formula	space group	functional	remark	result
PdP2	No. 15	GGA-PBEsol	-	conventional cell volume (12 atoms) 197.0 Å³; volume per atom 16.42 Å³
Ta4Mo3	C2/m	r²SCAN	-	conventional cell volume (14 atoms) 236.7 Å³; volume per atom 16.91 Å³
Co3Cu5	No. 10	SevenNet-0 (machine-learned potential)	-	unit-cell volume 92.07 Å³; number of atoms in the cell 8; volume per atom 11.51 Å³
La2RuZn4	P4/nmm	r²SCAN	-	unit-cell volume (Z = 2) 278.7 Å³; volume per atom 19.91 Å³
Cs2TeI6	Fm-3m	RPBE	-	unit cell volume 2084 Å³; number of atoms in the cell 36
Bi2NiS5	No. 1	r2SCAN+rVV10	-	conventional cell volume 1456 Å³; number of atoms in the cell 64
HgIn2Se4	No. 82	r2SCAN+rVV10	-	volume of the unit cell 399.7 Å³; number of atoms in the cell 14; volume per atom 28.55 Å³
HfTa2Mo2WC6	No. 6	PET-OMat-S (machine-learned potential)	-	unit cell volume 132.5 Å³; number of formula units Z 1; volume per atom 11.04 Å³
Sn2PbSi	No. 115	PET-MAD-S 1.6 (machine-learned potential)	-	volume of the conventional unit cell 130.2 Å³; number of formula units Z 1
VAl2	No. 139	r2SCAN+D3(BJ)	not the ground state	volume of the conventional unit cell 86.12 Å³; number of formula units Z 2
Pb3Cl3IBr2	No. 146	rVV10	-	unit-cell volume (hexagonal axes, Z = 3) 926.6 Å³; volume per atom 34.32 Å³
MoOS	F-43m	GGA-PBE	-	unit-cell volume (Z = 4) 168.9 Å³
Mg2TaPt4Si3	No. 115	HSE	-	conventional cell volume (Z = 1) 167.9 Å³
KThPt4	R-3m	r²SCAN	-	cell volume V (hexagonal axes) 719.6 Å³; number of formula units Z 6
ZrO2	No. 12	rigid-ion Morse (force field)	-	unit-cell volume (24 atoms) 361.5 Å³
KTiHf2O6	No. 12	GGA-PBE	-	unit cell volume (20 atoms) 310.1 Å³; volume per atom 15.51 Å³
InAlS3	No. 221	r²SCAN	-	unit cell volume 100.5 Å³; number of atoms in the cell 5
MgRuSn4	No. 140	r²SCAN	-	volume of the unit cell 519.4 Å³; number of formula units Z 4
Mn2Co3Ge	Immm	r²SCAN	-	volume of the unit cell (Z = 4) 275.8 Å³
CaCuN	No. 123	r²SCAN	-	volume of the conventional unit cell (3 atoms) 45.87 Å³; volume per atom 15.29 Å³
ordered Mg0.25Cd0.75S	No. 215	PET-OMAD-S (machine-learned potential)	-	conventional cell volume 193.3 Å³; number of atoms in the cell 8
ordered Mo0.5W0.5Se2	No. 187	HSE06+D3(BJ)	-	unit-cell volume 113.3 Å³; number of atoms in the cell 6; volume per atom 18.88 Å³
Na2SiMoN4	I-4	DFT-LDA	-	cell volume (16 atoms) 209.9 Å³; volume per atom 13.12 Å³
Si2C3	No. 119	MEAM (force field)	-	conventional cell volume 181.4 Å³; number of atoms in the cell 20; volume per atom 9.068 Å³
AlCu3	No. 123	TM	-	conventional cell volume (Z = 1) 47.53 Å³; volume per atom 11.88 Å³
ZnSb2SeSCl2	Cm	GGA-PBEsol	-	conventional cell volume (Z = 2) 354.8 Å³; volume per atom 25.34 Å³
Sc3TaO7	Cmcm	r²SCAN	-	cell volume (44 atoms) 503.8 Å³
Co3NiSi8	No. 12	PET-OMAD-S (machine-learned potential)	-	volume of the unit cell 301.4 Å³; number of atoms in the cell 24
CsZnAlF6	No. 149	GGA-PBEsol	-	unit cell volume (Z = 1) 151.2 Å³; volume per atom 16.80 Å³
Sr2LaTaO6	No. 12	r²SCAN	-	unit cell volume 304.3 Å³; number of formula units Z 2
Al2Cu	No. 12	r²SCAN	-	unit-cell volume 171.0 Å³; number of atoms in the cell 12
PbSi5N8	R-3m	GFN1-xTB (tight binding)	-	unit cell volume (hexagonal axes) 409.6 Å³; number of atoms in the cell 42